DFT results

tetragonal CH₃CeO₇S in P4₁ by r2SCAN+U → enthalpy of formation -1.9 eV per atom
cubic Cs₂AgScI₆ in Fm3̄m by r2SCAN+rVV10 → energy above hull (E_hull) 21 meV atom⁻¹, E_coh per atom 3.13 eV per atom, mass density 4.86 g cm⁻³, spin-orbit-corrected formation energy per atom -1.345 eV per atom
monoclinic SrH₄O₂Cl₂ in C2/m by DFT-r2SCAN → static relative permittivity 5
orthorhombic Ba₂Sn in Pnma, conduction-band electrons by HSE06+SOC → thermopower S with 1e+18 carriers/cm³ at 900 K -133 uV/K, thermopower S with 1e+19 carriers/cm³ at 900 K -241 uV/K, thermopower S with 1e+20 carriers/cm³ at 900 K -165 uV/K, thermopower S with 1e+21 carriers/cm³ at 900 K -83 uV/K
rhombohedral NiTi₃S₆ in R3̄ by DFT-r2SCAN → minimum Ni–S interatomic distance 2.40 angstrom, minimum Ti–S interatomic distance 2.41 angstrom
hexagonal CrC₂ in P6/mmm, on the lattice of CrB2 by HISS (remark: doubtful; without LO-TO splitting) → highest phonon wavenumber at q = 0 (without LO–TO splitting) 441 cm⁻¹
Ti₂AlN(0001)/LaZn(110) stack, lattice match 2 by r2SCAN+rVV10 → work of separation 2.90 J/m², shortest distance across the interface 2.61 angstrom, ΔΦ (Ti₂AlN relative to LaZn) 1.77 eV
monoclinic IrCu₂Ga₈ in C2/m by DFT-r2SCAN → mean atoms-in-molecules (AIM) basin volume for Ir 22.1 Å3, mean atoms-in-molecules (AIM) basin volume for Cu 14.4 Å3, mean atoms-in-molecules (AIM) basin volume for Ga 15.9 Å3
cubic Eu₃Fe₅O₁₂ in Ia3̄d by DFT-r2SCAN → enthalpy of formation -2.3 eV per atom
orthorhombic Ba₃Ca₄Ag₄ in Immm by DFT-r2SCAN → ε1 at 633 nm -8.5, imaginary part of the dielectric function at 633 nm 6.3
rhombohedral Pb₃CdSnS₅ in R3m, -1% uniaxial strain along [0001] by PET-OMat-S (machine-learned potential) → lowest zone-centre optic mode frequency (negative when imaginary) 31.25 cm⁻¹
K2Sn(OH)6 in R-3, electrons by r2SCAN+SOC → thermopower S with 1e+18 carriers/cm³ at 600 K -476 uV/K, thermopower S with 1e+19 carriers/cm³ at 600 K -281 uV/K, thermopower S with 1e+20 carriers/cm³ at 600 K -112 uV/K
monoclinic KAuZrTe₂Se in P2₁/m by r2SCAN+rVV10 → energy above hull (E_hull) 24 meV atom⁻¹, E_coh per atom 4.08 eV per atom, mass density 6.35 g cm⁻³, spin-orbit-corrected formation energy per atom -1.005 eV per atom
tetragonal SrZnPF in P4/nmm by DFT-r2SCAN → electron DOS effective mass 0.40 m₀, electron effective density of states (Nc) at 300 K 6.5e+18 cm⁻³, splitting between the lowest and second-lowest conduction bands 0.77 eV, effective mass of holes 0.56 m₀, valence-band density-of-states effective mass 3.4 m₀, effective density of states in the valence band at 300 K 1.6e+20 cm⁻³
hexagonal Sc₂Ru₁₂Si₇ in P6̄ by DFT-r2SCAN → n(Sc 3d) per atom summed over filled states 1.7, normalized first moment of the occupied Sc 3d projected density of states about EF -1.95 eV, n(Ru 4d) per atom summed over filled states 7.4, normalized first moment of the occupied Ru 4d projected density of states about EF -2.62 eV, n(Si 3p) per atom summed over filled states 2.7, normalized first moment of the occupied Si 3p projected density of states about EF -3.96 eV
Na2Fe(SO4)F3 in P21/m by r2SCAN+U → mean-field transition temperature TMF 148 K, Curie-Weiss temperature θCW -152 K